Calculated properties

[DFT (PBEsol)] Hf4RhPd (space group Cmmm), (100) surface, 9.2 Å film: surface energy per unit area = 2.0 J/m²
[DFT (r2SCAN)] Pb2PtNa (space group Cmcm), (170) surface: surface energy per unit area = 0.4 J/m²
[r2SCAN+rVV10] HgCa2As2 (space group Cmc21), (021) surface (remark: perhaps lowered by a distortion): surface energy per unit area = 0.9 J/m²
[r2SCAN+rVV10] Zn4CdTe5 (space group I-4), (100) surface: surface energy per unit area = 0.5 J/m²
[DFT (r2SCAN)] LiBe4H5(BH4)4 (space group P-4), (101) surface: surface energy per unit area = 0.1 J/m²
[DFT (r2SCAN)] CuPrGe2 (space group Cmcm), (001) surface: surface energy per unit area = 0.9 J/m²
[DFT (r2SCAN)] Pd4Lu5La3 (space group Pm), (210) surface: surface energy per unit area = 1.1 J/m²
[DFT (r2SCAN)] orthorhombic LaTiO3 (space group Pnma), (001) surface: surface energy per unit area = 1.2 J/m²
[DFT (r2SCAN)] PdSe (palladium(II) selenide) (space group P42/mbc), (110) surface: surface energy per unit area = 0.8 J/m²
[DFT (r2SCAN)] NbScCa2Si2O10 (space group P-1), (110) surface: surface energy per unit area = 0.9 J/m²
[r2SCAN+rVV10] HgCu2SiTeS3 (space group Cm), (110) surface: surface energy per unit area = 0.5 J/m²
[DFT (r2SCAN)] MnFeGa (space group Pnma), (113) surface: surface energy per unit area = 1.8 J/m²
[DFT (r2SCAN)] Rb3PO4 (rubidium phosphate) (space group Pnma), (011) surface, outermost layer Rb, subsurface Rb and O: surface energy per unit area = 0.3 J/m²
[DFT (r2SCAN)] AgIn8P7F48 (space group P1), (01-1) surface: surface energy per unit area = 0.1 J/m²
[DFT (r2SCAN)] X2-Sc2SiO5 (space group C2/c), (110) surface: surface energy per unit area = 1.2 J/m²
[DFT (r2SCAN)] Ga2SrSi4 (space group Cmc21), (010) surface (remark: perhaps lowered by a distortion): surface energy per unit area = 0.9 J/m²
[DFT (r2SCAN)] InHf4N3 (space group P63/mmc), (0001) surface: surface energy per unit area = 1.9 J/m²
[DFT (r2SCAN)] Ti8YbO6 (space group P2/m), (001) surface: surface energy per unit area = 1.1 J/m²
[DFT (r2SCAN)] CdBa2AsP (space group Cmc21), (021) surface: surface energy per unit area = 0.6 J/m²
[DFT (r2SCAN)] GaMgAsPo (space group R3m), (01-12) surface: surface energy per unit area = 0.4 J/m²
[DFT (r2SCAN)] ScZn2SbO6 (space group R3), (10-14) surface: surface energy per unit area = 1.4 J/m²
[DFT (r2SCAN)] CoMnSi4 (space group I4/m), (101) surface: surface energy per unit area = 1.5 J/m²
[r2SCAN+rVV10] CdSiSb2 (space group I-42d), (103) surface: surface energy per unit area = 0.7 J/m²
[DFT (PBEsol)] Ag2SiO3 (silver metasilicate) (space group P212121), (021) surface (remark: may be polar): surface energy per unit area = 0.8 J/m²